| formula | space group | theory | result |
|---|---|---|---|
| Co2NiGe2 | R3m, #160 | PET-OMat-S (machine-learned potential) | unit cell volume (hexagonal axes, 15 atoms) 182.9 Å³ |
| trizinc diantimonide | R-3c, #167 | DFT-PBEsol | unit cell volume (hexagonal axes) 641.9 Å³; number of atoms in the cell 30; volume per atom 21.40 Å³ |
| KCuPtS3 | Cmcm, #63 | hybrid DFT (HSE06) | unit cell volume 491.8 Å³; number of formula units Z 4 |
| LaScTi2O6 | R3, #146 | DFT-PBEsol | unit cell volume (hexagonal axes) 355.3 Å³; number of formula units Z 3 |
| pyrochlore Y2Hf2O7 | Fd-3m | DFT (r2SCAN) | unit cell volume 1144 Å³; number of atoms in the cell 88 |
| CsNaC2 | Pmmn, #59 | PET-OMat-S (machine-learned potential) | unit cell volume 193.0 Å³; number of formula units Z 2 |
| TaZr3Ti2N6 | P-3m1, #164 | PET-OMat-S (machine-learned potential) | unit cell volume 132.8 Å³; number of atoms in the cell 12 |
| MgZn4Co6O16 | Cm, #8 | r2SCAN+U | unit cell volume (54 atoms) 528.1 Å³; volume per atom 9.780 Å³ |
| Al2Ga3As5 | Imm2, #44 | DFT (r2SCAN) | unit cell volume 456.0 Å³; number of formula units Z 2 |
| H4MnO2Cl2 | C2/m, #12 | DFT-PBE | unit cell volume 255.8 Å³; number of formula units Z 2 |
| Rh2Zn4GeSi | P-6m2, #187 | r2SCAN+D3(BJ) | unit cell volume 116.4 Å³; number of atoms in the cell 8; volume per atom 14.55 Å³ |
| Tm2Pt | Pnma, #62 | DFT (r2SCAN) | unit cell volume (Z = 4) 283.3 Å³ |
| HfZrGe2O8 | I-4m2, #119 | r2SCAN+D3(BJ) | unit cell volume (24 atoms) 278.9 Å³; volume per atom 11.62 Å³ |
| zinc-blende CdSe | F-43m | PET-OMAD-S (machine-learned potential) | unit cell volume 225.2 Å³; number of atoms in the cell 8; volume per atom 28.15 Å³ |
| CaMgS2 | P4/mmm, #123 | PET-MAD-S 1.6 (machine-learned potential) | unit cell volume (4 atoms) 82.37 Å³; volume per atom 20.59 Å³ |
| Cs2SiSe3 | C2/m, #12 | DFT-PBE | unit cell volume (Z = 4) 949.4 Å³ |
| zinc-blende HgSe | F-43m | DFT (r2SCAN) | unit cell volume 237.5 Å³; number of atoms in the cell 8 |
| K4MnN3 | C2/m, #12 | DFT (r2SCAN) | unit cell volume (Z = 4) 836.5 Å³ |
| SrAuZn | Pnma | PET-OMat-S (machine-learned potential) | unit cell volume 292.5 Å³; number of formula units Z 4 |
| Tl2HfBr4Cl2 | C2/m, #12 | r2SCAN+rVV10 | unit cell volume 536.9 Å³; number of atoms in the cell 18 |
| Ca2AlAsO6 | Fm-3m | r2SCAN+rVV10 | unit cell volume (40 atoms) 400.0 Å³ |
| NiAuSn2 | P-3m1 | DFT (r2SCAN) | unit cell volume 78.14 Å³; number of atoms in the cell 4 |
| Al6NP3Sb2 | P3m1 | DFT-PBE | unit cell volume (12 atoms) 262.3 Å³; volume per atom 21.86 Å³ |
| magnesium zirconium trioxide | P4mm, #99 | PBE+D3(BJ) | unit cell volume 71.45 Å³; number of formula units Z 1 |
| Pb2HfTiO6 | P4/mmm, #123 | DFT (LDA) | unit cell volume 127.1 Å³; number of atoms in the cell 10 |
| CaGd2Al2O7 | I4/mmm | DFT (r2SCAN) | unit cell volume (Z = 2) 264.7 Å³ |
| Rb2PdTe2 | Immm, #71 | PET-OMat-S (machine-learned potential) | unit cell volume 363.3 Å³; number of formula units Z 2 |
| LiBe2AlSe4 | I-4, #82 | DFT (r2SCAN) | unit cell volume (16 atoms) 315.2 Å³ |
| (CNCl)(CCl4) | Cc, #9 | r2SCAN+D4 | unit cell volume (Z = 4) 811.5 Å³ |
| ScIrGa | Pnma, #62 | DFT (r2SCAN) | unit cell volume 203.5 Å³; number of atoms in the cell 12 |
| Ag2GaAlO4 | I-4, #82 | DFT (r2SCAN) | unit cell volume 209.3 Å³; number of formula units Z 2 |
| Si2C3 | Imm2 | r2SCAN+rVV10 | unit cell volume (20 atoms) 207.6 Å³ |